Computed values

When Hg2Zn4TeSSe4 (C2, No. 5) is calculated with HSE06, the distance from sulfur to the closest atom in its first coordination shell is 2.356 angstrom and the d_max from S to its first coordination shell is 2.611 angstrom.